Computed values

Re2C (P63/mmc) was studied in PET-MAD-S 1.6 (machine-learned potential), where its cell volume V (6 atoms) equals 69.36 Å³. Cd3Hg2MgSe6 (P3m1) was studied in r²SCAN+D3(BJ)-ATM+SOC, where its cell volume (12 atoms) equals 338.4 Å³ and its volume per atom equals 28.20 Å³. BaI6SrTl2 (R3) was studied in SevenNet-l3i5 (machine-learned potential), where its conventional cell volume (hexagonal axes) equals 1540 Å³, its number of formula units Z equals 3 and its volume per atom equals 51.32 Å³. Cu2NiSr3 (C2/m) was studied in DFT-r2SCAN, where its unit cell volume equals 730.3 Å³ and its number of formula units Z equals 4. Within rev-vdW-DF2, CGe (P4_2/mnm) is found to have a unit cell volume (Z = 4) of 103.8 Å³ and a volume per atom of 12.97 Å³. HfO9Pb3SnZr (P3m1) was studied in MACE-MPA-0 (machine-learned potential), where its unit cell volume (Z = 1) equals 221.5 Å³. Within DFT-r2SCAN, tetragonal O3RbTa is found to have a cell volume V (5 atoms) of 66.45 Å³ and a volume per atom of 13.29 Å³. Within DFT-PBEsol, Bi2RuFeO6 (R3) is found to have a cell volume V (hexagonal axes) of 363.3 Å³ and a number of atoms in the cell of 30. AgPdSr2 (R3m) was studied in MS0, where its unit cell volume (hexagonal axes) equals 427.0 Å³ and its number of atoms in the cell equals 12. Within DFT (LDA), C2H3AuClN (P21/m) is found to have a cell volume of 191.0 Å³ and a number of atoms in the cell of 16. N3Ta3Zr (P6_3mc) was studied in DFT-r2SCAN, where its cell volume equals 170.1 Å³ and its number of formula units Z equals 2. Cl6Na3V (P2_1/c) was studied in r²SCAN+rVV10, where its volume of the unit cell equals 437.8 Å³ and its number of atoms in the cell equals 20. Within DFT-r2SCAN, Ca3Ge5 (Cmcm) is found to have a unit cell volume of 721.0 Å³, a number of formula units Z of 4 and a volume per atom of 22.53 Å³. HfTiNb2N4 (Pmm2) was studied in PET-MAD-S 1.6 (machine-learned potential), where its volume of the conventional unit cell equals 84.72 Å³ and its number of formula units Z equals 1. RuS2 (Pnnm) was studied in DFT-r2SCAN, where its unit cell volume (Z = 2) equals 92.28 Å³ and its volume per atom equals 15.38 Å³. AgO (P21/c) was studied in DFT-PBE, where its cell volume V equals 115.0 Å³ and its number of atoms in the cell equals 8. Ge2Si (I4_1/amd) was studied in LAK, where its cell volume (Z = 4) equals 273.6 Å³. Within PET-MAD-S 1.6+D3(BJ) (machine-learned potential), BrCd3I2P (Pm) is found to have a volume of the conventional unit cell of 239.2 Å³ and a number of atoms in the cell of 7. Within DFT-PBEsol, Al4CoCuPt2 (Cmmm) is found to have a cell volume V (Z = 2) of 212.3 Å³. Within PBE+U, Mn3O14Sb3Y2 (C2/m) is found to have a volume of the conventional unit cell (Z = 2) of 546.9 Å³. rhombohedral Bi2Se3 was studied in r²SCAN+rVV10, where its unit cell volume (hexagonal axes, 15 atoms) equals 436.4 Å³. GeN8Si4Sn (Pm) was studied in DFT-PBEsol, where its unit-cell volume equals 163.1 Å³ and its number of formula units Z equals 1. N2OSc3 (C2/m) was studied in DFT-r2SCAN, where its unit cell volume equals 269.0 Å³ and its number of formula units Z equals 4. Within optB88-vdW, CuIrSr2 (R3m) is found to have a cell volume V (hexagonal axes) of 360.6 Å³ and a number of atoms in the cell of 12.